DFT results

With r2SCAN+rVV10 with HSE06 band edges, we obtain for HgCdTe2(100) [zincblende (110)] deposited on CuInSe2(110) a valence offset (film less substrate) of -0.0188 eV and a conduction offset (film less substrate) of -0.328 eV.
With r2SCAN+rVV10 with HSE06 band edges, we obtain for MgF2(101) deposited on triclinic HfZrO4(110) [baddeleyite (110)] a valence offset (film less substrate) of -2.71 eV and a conduction offset (film less substrate) of 1.56 eV.
Calculations on Ba2ZrS4(001) deposited on Ba2HfS4(001) with r2SCAN+rVV10 with HSE06 band edges yield a valence offset (film less substrate) of 0.102 eV and a conduction offset (film less substrate) of -0.159 eV.
Calculations on P-43m Cu3TaTe4(100) on C2/m Ga2O3(100) with r2SCAN+rVV10 with HSE06 band edges yield a valence offset (film less substrate) of 3.15 eV and a conduction offset (film less substrate) of 0.614 eV.
With r2SCAN+rVV10 with HSE06 band edges, we obtain for GdGaO3(001) deposited on BaTe2(101) (remark: 4f levels left out) a valence offset (film less substrate) of -2.86 eV and a conduction offset (film less substrate) of 1.89 eV.
Calculations on MgS(100) deposited on Ca2ZnN2(001), lattice match 2 with r2SCAN+rVV10 with HSE06 band edges yield a valence offset (film less substrate) of -2.29 eV and a conduction offset (film less substrate) of -0.0514 eV.
With r2SCAN+rVV10 with HSE06 band edges, we obtain for cubic CdS(110) deposited on Sr2Nb2O7(010) a valence offset (film less substrate) of 2.12 eV and a conduction offset (film less substrate) of 0.18 eV.
Calculations on Pnma Nd2S3(100) on Fm-3m Na2O(110) with r2SCAN+rVV10 with HSE06 band edges (remark: 4f levels left out) yield a valence offset (film less substrate) of 0.944 eV and a conduction offset (film less substrate) of -1.22 eV.
Calculations on F-43m BP(110) on F-43m CdSe(110) with r2SCAN+rVV10 with HSE06 band edges yield a valence offset (film less substrate) of 0.53 eV and a conduction offset (film less substrate) of 1.09 eV.
Calculations on P21/m PbTi3O7(001) on Fm-3m CaF2(111) with r2SCAN+rVV10 with HSE06 band edges yield a valence offset (film less substrate) of 3.42 eV and a conduction offset (film less substrate) of -2.79 eV.
With r2SCAN+rVV10 with HSE06 band edges, we obtain for hexagonal CdSe(0001)A deposited on rhombohedral Al2O3(0001), lattice match 2 a valence offset (film less substrate) of 3.01 eV and a conduction offset (film less substrate) of -3.73 eV.
Calculations on BaGeO3(001) deposited on GaGeTe(0001) with r2SCAN+rVV10 with HSE06 band edges yield a valence offset (film less substrate) of -2.22 eV and a conduction offset (film less substrate) of 2.48 eV.